When orthorhombic MgCdSn2O4 (#38) is calculated with DFT (PBE), the volume of the conventional unit cell (16 atoms) is 251.5 Å³. We ran r2SCAN+U on orthorhombic LiCo2VO6 (#36) and found that its conventional cell volume (40 atoms) is 409.2 Å³.